Crystal	Symmetry	System	Functional	Remark	Result
MgHf2Ag	P4mm, #99	-	r2SCAN	-	g(EF) 0.31 per eV per atom
Mo2Pd4Pt3	P-1, #2	-	r2SCAN	-	partial DOS of Mo 4d states at EF per eV and Mo atom 1.10; partial DOS of Pd 4d states at EF per eV and Pd atom 0.44; partial DOS of Pt 5d states at EF per eV and Pt atom 0.53
Lu2Ni4InSi3	P-4m2, #115	-	r2SCAN	-	reflectivity at 589 nm 44.76 %; n at 589 nm 2.477; n at 193 nm 1.832; optical constant k at λ = 193 nm 2.298
KNaPb2F6	P21/c, #14	-	r2SCAN	-	electron effective mass perpendicular to the ab plane 0.47 m0; electron m* (∥ b) 1.3 m0; electron m* (∥ a) 1.3 m0
YRu	Pm-3m, #221	-	PBEsol	-	elastic constant C44 40.01 GPa; νH 0.321; polycrystalline longitudinal elastic wave velocity vl 4.791 km s⁻¹; transverse acoustic velocity vT in polycrystalline form 2.462 km s⁻¹; Debye temperature derived from elastic moduli 308.2 K
CuAsO4	C2/m, #12	Cu monovacancy, in equilibrium with the host's decomposition products	r²SCAN+rVV10 with HSE06 band edges	-	formation energy at the VBM for charge state -3 8.99 eV
Ti5Rh4Pt	P4/mmm	-	r2SCAN	-	magnetic moment 0.00 μ_B/atom
KFeAlH6	P312, #149	iron-57 Mössbauer spectra	r2SCAN	-	Fe isomer shift relative to α-Fe 0.07 mm/s; iron quadrupole splitting Δ 0.58 mm/s; principal EFG component Vzz at the Fe site 3.49 ×10²¹ V/m²; η of the EFG at Fe 0.00
La2PtCu3	Pmm2, #25	-	r2SCAN	-	computed band gap with SOC 0.00 eV
SrYScTe4	P2/m, #10	-	PBEsol	-	lowest optical-branch frequency at the BZ center (negative for an imaginary mode) 45.27 cm-1
RbKSi2O5	P21/c	-	r2SCAN	-	energy above the ground-state hull 0.0 meV per atom; cohesive energy Ec 5.53 eV/atom; ρ_calc 2.97 g/cc
BaCu2SnSe3S	P1	-	r²SCAN+rVV10	-	nearest-neighbour Cu–S distance 2.21 angstrom; nearest-neighbour Cu–Se distance 2.34 angstrom; nearest-neighbour Sn–S distance 2.46 angstrom; nearest-neighbour Ba–Se distance 3.32 angstrom
Al2W3O12	Pbcn	-	r2SCAN	-	elastic tensor component C11 87.3 GPa; elastic tensor component C12 16.4 GPa; elastic tensor component C13 12.2 GPa; elastic tensor component C22 144 GPa; elastic tensor component C23 44.7 GPa; elastic tensor component C33 131 GPa
BaW3O9	Pmma, #51	-	r²SCAN+U	-	computed band gap with SOC 0.00 eV
Hf2GaC	P63/mmc	-	WC	doubtful: it includes the strain energy of another functional's geometry	formation enthalpy -0.85 eV/atom
PdNi2Al	P4/mmm, #123	-	HSE03	-	computed bandgap 0.00 eV
Ba2Mg3Sb2O2	I4/mmm, #139	at the lattice parameters of Ba2Mn3Sb2O2	HSE06	-	computed bandgap 1.15 eV
LaSe2(001)	P21/c, #14	thickness t = 16.8 Å	HSE06	-	computed lowest direct band-gap energy E_dir 1.600 eV
LaYPdAg	Amm2, #38	-	r2SCAN	-	σ_abs/V for a small spherical nanoparticle in water at λ = 400–700 nm 24 μm²/μm³; σ_abs/V for a small spherical nanoparticle in water at λ = 700–1350 nm 7.9 μm²/μm³
TiPdAuAl	F-43m, #216	gold-197 Mössbauer spectra	r2SCAN	-	gold quadrupole splitting Δ 0.00 mm/s
brannerite-type ZnV2O6	-	Cl on the O site, lattice site 4i, frac. coords [0.35, 0, 0.89]	r²SCAN with HSE06 band edges	-	transition level ε(+1/0) measured from the VBM 2.41 eV; transition level ε(+1/0) measured down from the CBM 1.40 eV
MnAg2AuS4	I-42m, #121	-	LDA	-	magnetic moment 0.25 μ_B/atom
Fm-3m NiSi2(110) on F-43m GaN(110)	-	-	r²SCAN+rVV10	-	shortest distance across the interface 1.80 angstrom; potential step due to the interface dipole 0.565 eV
RbAgHgCl4	P21/m, #11	-	r²SCAN+rVV10	-	4p orbital population per Rb atom (occupied states) 6.0; rubidium 4p band centre (filled states only, valence band top at zero) -9.76 eV; 4d orbital population per Ag atom (occupied states) 9.9; silver 4d band centre (filled states only, valence band top at zero) -1.96 eV; 5d orbital population per Hg atom (occupied states) 10; mercury 5d band centre (filled states only, valence band top at zero) -6.35 eV